DFT results

Mn(NO3)2 (Pa-3)
functional: r2SCAN+U
E_f: -0.80 eV atom⁻¹
measured: Mn(NO3)2 (phase not stated): formation enthalpy = -576.3 kJ/mol (298 K)